LaMnCo₂ (space group Pmmn); r²SCAN; magnetization 0.93 T; spin polarization at EF -45 %